formula	symmetry	system	theory	remark	result
Ca4NF5	#71	electrons in the conduction band	r2SCAN + spin-orbit coupling	-	Seebeck coefficient α for a doping density of 1e+18/cm³ at 900 K -563 uV/K; Seebeck coefficient α for a doping density of 1e+19/cm³ at 900 K -366 uV/K; Seebeck coefficient α for a doping density of 1e+20/cm³ at 900 K -180 uV/K
Ca2BiScO6 (calcium bismuth scandium oxide)	#14	hole carriers	r2SCAN + spin-orbit coupling	-	Seebeck coefficient α for a doping density of 1e+18/cm³ at 900 K 887 uV/K; Seebeck coefficient α for a doping density of 1e+19/cm³ at 900 K 689 uV/K; Seebeck coefficient α for a doping density of 1e+20/cm³ at 900 K 490 uV/K; Seebeck coefficient α for a doping density of 1e+21/cm³ at 900 K 294 uV/K
Mg3HgTe4 (magnesium mercury telluride)	#215	electrons in the conduction band	r2SCAN + spin-orbit coupling	-	Seebeck coefficient α for a doping density of 1e+18/cm³ at 900 K -480 uV/K; Seebeck coefficient α for a doping density of 1e+19/cm³ at 900 K -287 uV/K; Seebeck coefficient α for a doping density of 1e+20/cm³ at 900 K -123 uV/K
La3CuSnSe7 (lanthanum copper tin selenide)	#173	electrons in the conduction band	r2SCAN + spin-orbit coupling	-	Seebeck coefficient α for a doping density of 1e+18/cm³ at 900 K -671 uV/K; Seebeck coefficient α for a doping density of 1e+19/cm³ at 900 K -474 uV/K; Seebeck coefficient α for a doping density of 1e+20/cm³ at 900 K -278 uV/K; Seebeck coefficient α for a doping density of 1e+21/cm³ at 900 K -94 uV/K
As2Se3	#12	electrons in the conduction band	HSE06 + spin-orbit coupling	-	Seebeck coefficient α for a doping density of 1e+18/cm³ at 900 K -534 uV/K; Seebeck coefficient α for a doping density of 1e+19/cm³ at 900 K -370 uV/K; Seebeck coefficient α for a doping density of 1e+20/cm³ at 900 K -191 uV/K; Seebeck coefficient α for a doping density of 1e+21/cm³ at 900 K -89 uV/K
Ba3InRhO6 (barium indium rhodium oxide)	#167	hole carriers	HSE06 + spin-orbit coupling	-	Seebeck coefficient α for a doping density of 1e+18/cm³ at 900 K 810 uV/K; Seebeck coefficient α for a doping density of 1e+19/cm³ at 900 K 612 uV/K; Seebeck coefficient α for a doping density of 1e+20/cm³ at 900 K 413 uV/K; Seebeck coefficient α for a doping density of 1e+21/cm³ at 900 K 213 uV/K
YbHgSn intermetallic	#186	electrons in the conduction band	r2SCAN + spin-orbit coupling	The undoped crystal's own electrons and holes change the coefficient by 10 μV/K or more up to 10²¹ per cm³ at 300 K, up to 10²¹ at 600 K and up to 10²¹ at 900 K, and the second set's often at heavier doping and lower temperature too. Those values hang on the overlap, and on giving electrons and holes the same relaxation time. r2SCAN can close a real gap	Seebeck coefficient α for a doping density of 1e+18/cm³ at 900 K -75 uV/K; Seebeck coefficient α for a doping density of 1e+19/cm³ at 900 K -75 uV/K; Seebeck coefficient α for a doping density of 1e+20/cm³ at 900 K -75 uV/K; Seebeck coefficient α for a doping density of 1e+21/cm³ at 900 K -68 uV/K
Na3H5Se4O16	P-1	electrons	HSE06 + spin-orbit coupling	-	Seebeck coefficient α for a doping density of 1e+18/cm³ at 900 K -572 uV/K; Seebeck coefficient α for a doping density of 1e+19/cm³ at 900 K -375 uV/K; Seebeck coefficient α for a doping density of 1e+20/cm³ at 900 K -188 uV/K
SrY2F8 (strontium yttrium fluoride)	#12	electrons in the conduction band	HSE06 + spin-orbit coupling	-	Seebeck coefficient α for a doping density of 1e+18/cm³ at 900 K -628 uV/K; Seebeck coefficient α for a doping density of 1e+19/cm³ at 900 K -430 uV/K; Seebeck coefficient α for a doping density of 1e+20/cm³ at 900 K -239 uV/K; Seebeck coefficient α for a doping density of 1e+21/cm³ at 900 K -90 uV/K
Na3SbO4	#13	electrons in the conduction band	r2SCAN + spin-orbit coupling	-	Seebeck coefficient α for a doping density of 1e+18/cm³ at 900 K -522 uV/K; Seebeck coefficient α for a doping density of 1e+19/cm³ at 900 K -326 uV/K; Seebeck coefficient α for a doping density of 1e+20/cm³ at 900 K -147 uV/K
La2H5 (lanthanum hydride)	#141	electrons in the conduction band	r2SCAN + spin-orbit coupling	The undoped crystal's own electrons and holes change the coefficient by 10 μV/K or more up to 10²¹ per cm³ at 300 K, up to 10²¹ at 600 K and up to 10²¹ at 900 K, and the second set's often at heavier doping and lower temperature too. Those values hang on the overlap, and on giving electrons and holes the same relaxation time. r2SCAN can close a real gap. HSE06 gives these bands no gap	Seebeck coefficient α for a doping density of 1e+18/cm³ at 900 K -15 uV/K; Seebeck coefficient α for a doping density of 1e+19/cm³ at 900 K -15 uV/K; Seebeck coefficient α for a doping density of 1e+20/cm³ at 900 K -15 uV/K; Seebeck coefficient α for a doping density of 1e+21/cm³ at 900 K -18 uV/K
TlCu3Se2 (thallium copper selenide)	#12	hole carriers	r2SCAN + spin-orbit coupling	The undoped crystal's own electrons and holes change the coefficient by 10 μV/K or more up to 10¹⁹ per cm³ at 300 K, up to 10²⁰ at 600 K and up to 10²⁰ at 900 K, and the second set's often at heavier doping and lower temperature too. Those values, of which some even have their sign reversed, hang on the gap, and on giving electrons and holes the same relaxation time. r2SCAN usually makes a gap too narrow. HSE06 gives these bands a gap of 0.62 eV	Seebeck coefficient α for a doping density of 1e+18/cm³ at 900 K -88 uV/K; Seebeck coefficient α for a doping density of 1e+19/cm³ at 900 K -74 uV/K; Seebeck coefficient α for a doping density of 1e+20/cm³ at 900 K 64 uV/K; Seebeck coefficient α for a doping density of 1e+21/cm³ at 900 K 130 uV/K